We ran r2SCAN meta-GGA on Nb3O7F (Pnma) and found that its V/N is 14.1 Å3/atom. When Cs2PbO2 (P-1) is calculated with r²SCAN+rVV10, the V/N is 27.8 Å3/atom. When LiMnPaSe4 (Imma) is calculated with r²SCAN+rVV10, the V/N is 24.9 Å3/atom. We ran r2SCAN meta-GGA on Ba3IrO5 (Immm) and found that its V/N is 16.7 Å3/atom.